Calculated properties

1. RuIr3 [P-6m2]: SevenNet-0 (machine-learned potential) volume of the unit cell 57.66 Å³, number of atoms in the cell 4
2. Ba2GeTe2F2 [P-4m2]: PBEsol cell volume 197.7 Å³, number of atoms in the cell 7, volume per atom 28.24 Å³
3. HfPt2Au [P4/mmm]: MACE-MPA-0 (machine-learned potential) volume of the unit cell (Z = 1) 69.70 Å³
4. NbAsO$_5$ [P4/nmm]: PBEsol cell volume (14 atoms) 181.8 Å³
5. HfFeIr$_2$ [Fm$\bar{3}$m]: r2SCAN conventional cell volume 248.3 Å³, number of formula units Z 4, volume per atom 15.52 Å³
6. TiTaC$_2$ [P4/mmm]: PBE cell volume V (Z = 1) 42.89 Å³, volume per atom 10.72 Å³
7. AgInS$_2$ [R$\bar{3}$m]: r2SCAN unit cell volume (hexagonal axes) 239.3 Å³, number of atoms in the cell 12
8. Ir$_2$InGa$_2$ [P4/nmm]: r2SCAN volume of the conventional unit cell (10 atoms) 171.3 Å³
9. Ba$_2$SrO$_3$ [Cmcm]: rigid-ion Morse (force field) conventional cell volume (Z = 4) 470.9 Å³
10. SnGeS2 [Pmc21]: r2SCAN+rVV10 volume of the conventional unit cell 181.4 Å³, number of formula units Z 2
11. Cd$_2$Ge$_3$O$_8$ [C2/m]: r2SCAN volume of the unit cell 295.4 Å³, number of formula units Z 2
12. coesite (SiO$_2$): non-SCC DFTB (tight binding) unit cell volume (48 atoms) 528.7 Å³, volume per atom 11.02 Å³
13. Mg$_7$ZnO$_8$ [R$\bar{3}$m]: MACE-MPA-0 (machine-learned potential) unit cell volume (hexagonal axes, 48 atoms) 466.1 Å³, volume per atom 9.710 Å³
14. InAl$_2$P$_3$ [Imm2]: GFN1-xTB (tight binding) unit cell volume 275.6 Å³, number of atoms in the cell 12
15. MnP-type RhGe: CHGNet 0.3.0 (machine-learned potential) cell volume V (8 atoms) 124.2 Å³
16. In$_2$NAs [R3m]: PET-OMAD-S (machine-learned potential) cell volume (hexagonal axes) 256.0 Å³, number of atoms in the cell 12
17. SnMoS4 [P3m1]: vdW-DF-C09 unit-cell volume (Z = 1) 118.3 Å³, volume per atom 19.71 Å³
18. Ta3Mo2 [R-3m]: optB88-vdW unit cell volume (hexagonal axes) 256.6 Å³, number of formula units Z 3, volume per atom 17.11 Å³
19. BaV$_2$As$_2$ [I4/mmm]: r2SCAN volume of the conventional unit cell (10 atoms) 222.3 Å³
20. NiCuSb$_2$ [P$\bar{3}$m1]: PET-OMat-S (machine-learned potential) volume of the unit cell (4 atoms) 74.91 Å³
21. Pd$_2$AgZn [P4/mmm]: HSE03 unit-cell volume 61.03 Å³, number of atoms in the cell 4
22. Nb$_7$Ru [I4/mmm]: HISS unit cell volume (Z = 2) 273.8 Å³
23. Mn$_2$FeBe$_3$ [P6$_3$/mmc]: r2SCAN volume of the unit cell (12 atoms) 119.4 Å³
24. NaVO$_2$S [P4/mmm]: PBEsol conventional cell volume 65.12 Å³, number of formula units Z 1